First-principles data

r2SCAN+rVV10 gives the monoclinic calcium magnesium tungstate(001) surface [P2$_{1}$/c, no. 14] a surface energy of 1.56 J/m^2.

r2SCAN+SOC predicts that the orthorhombic copper indium telluride(100) surface [Pmn2$_{1}$, no. 31] (6.6 Å slab) (remark: doubtful: it includes the strain energy of another functional's geometry) has a surface energy of 0.31 J/m^2.

r2SCAN+rVV10 gives the (010) surface of CaB3O3(OH)5·H2O [P-1] (ending in H over O2H) a surface energy of 0.37 J/m^2.

DFT (r2SCAN) gives the orthorhombic La$_{2}$Fe$_{3}$CoGe$_{4}$(131) surface [C222, no. 21] a surface energy of 1.06 J/m^2.

DFT (r2SCAN) gives the rhombohedral Ba$_{4}$TiRu$_{3}$O$_{12}$(01$\bar{1}$2) surface [R$\bar{3}$m, no. 166] (terminated by BaO over BaO$_{2}$) a surface energy of 1.00 J/m^2.

DFT (r2SCAN) predicts that the trigonal La$_{2}$Tc$_{3}$O$_{9}$(01$\bar{1}$2) surface [P$\bar{3}$c1, no. 165] has a surface energy of 1.33 J/m^2.

r2SCAN+rVV10 predicts that the (111) surface of CdAs2 [Pna21] (remark: may be polar) has a surface energy of 0.65 J/m^2.

DFT (r2SCAN) gives the cubic Co$_{3}$Ga$_{3}$O$_{8}$(110) surface [P4$_{3}$32, no. 212] a surface energy of 1.75 J/m^2.

DFT (r2SCAN) predicts that the rhombohedral Rh$_{2}$AuSn$_{4}$(10$\bar{1}$0) surface [R$\bar{3}$m, no. 166] has a surface energy of 0.99 J/m^2.

MACE-MPA-0 (machine-learned potential) gives the orthorhombic HfZr$_{2}$N(100) surface [Cmc2$_{1}$, no. 36] (8.0 Å slab) a surface energy of 1.97 J/m^2.

hybrid DFT (HSE06) predicts that the rhombohedral LiSnS$_{2}$(10$\bar{1}$0) surface [R$\bar{3}$m, no. 166] (6.5 Å slab) (remark: doubtful: it includes the strain energy of another functional's geometry) has a surface energy of 0.22 J/m^2.

r2SCAN+rVV10 gives the triclinic C$_{10}$H$_{12}$Br$_{10}$S$_{8}$(010) surface [P$\bar{1}$, no. 2] (terminated by 2 H over S) a surface energy of 0.15 J/m^2.

DFT (PBEsol) gives the CsCl-type CaHg(110) surface [Pm$\bar{3}$m, no. 221] (10.5 Å slab) a surface energy of 0.68 J/m^2.

DFT (r2SCAN) gives the (0001) surface of Ti5Sn3 [P63/mcm] a surface energy of 1.51 J/m^2.

r2SCAN+rVV10 predicts that the triclinic CaAs$_{2}$P(10$\bar{1}$) surface [P$\bar{1}$, no. 2] has a surface energy of 0.74 J/m^2.

r2SCAN+rVV10 predicts that the (111) surface of Ag2HgGeTeS3 [Cm] has a surface energy of 0.41 J/m^2.

PET-OMat-S (machine-learned potential) gives the (100) surface of SrCoRuGe2 [I-4m2] (8.2 Å film) a surface energy of 1.32 J/m^2.

DFT (r2SCAN) gives the (11-20) surface of ZnAl6SiP8 [P3m1] a surface energy of 0.96 J/m^2.

DFT (r2SCAN) predicts that a DyPt3Si2(100) slab [C2/m, No. 12] has a surface energy of 1.52 J/m^2.

DFT (r2SCAN) predicts that the CsCl-type FeCo(210) surface has a surface energy of 2.92 J/m^2.

DFT (r2SCAN) predicts that the tetragonal NdBi$_{2}$O$_{4}$Cl(114) surface [P4/mmm, no. 123] (terminated by BiO$_{2}$ over NdCl) has a surface energy of 0.77 J/m^2.

DFT (r2SCAN) gives the rhombohedral Sc$_{6}$IrO$_{12}$(21$\bar{3}$1) surface [R$\bar{3}$, no. 148] a surface energy of 1.20 J/m^2.

r2SCAN+rVV10 predicts that the orthorhombic Y$_{2}$Ga(110) surface [Pnma, no. 62] has a surface energy of 1.31 J/m^2.

r2SCAN+D3(BJ)-ATM gives the rhombohedral RhAl$_{3}$S$_{6}$(11$\bar{2}$0) surface [R$\bar{3}$, no. 148] (12.0 Å slab) a surface energy of 0.85 J/m^2.

DFT (r2SCAN) predicts that the (100) face of forsterite (magnesium orthosilicate) has a surface energy of 1.20 J/m^2.

DFT (r2SCAN) predicts that the monoclinic Ca$_{4}$SnS$_{5}$(31$\bar{2}$) surface [C2/m, no. 12] has a surface energy of 0.42 J/m^2.

DFT (r2SCAN) predicts that the AuCu3-type ScGa$_{3}$(211) surface has a surface energy of 1.05 J/m^2.

DFT (r2SCAN) predicts that the (110) surface of half-Heusler TiNiSn [F-43m] (ending in TiNiSn over TiNiSn) has a surface energy of 2.03 J/m^2.

DFT (PBEsol) gives the tetragonal TiNi$_{8}$(110) surface [I4/mmm, no. 139] (15.8 Å slab) a surface energy of 2.61 J/m^2.

optB88-vdW gives the (110) surface of Mg3Rh2Cu [P4/mmm] (8.9 Å film) (remark: doubtful: it includes the strain energy of another functional's geometry) a surface energy of 1.61 J/m^2.

DFT (r2SCAN) predicts that the trigonal Fe$_{5}$Ge(01$\bar{1}$1) surface [P$\bar{3}$m1, no. 164] has a surface energy of 2.17 J/m^2.

DFT (r2SCAN) gives the cubic Zr$_{3}$Zn$_{3}$N(211) surface [Fd$\bar{3}$m, no. 227] a surface energy of 1.89 J/m^2.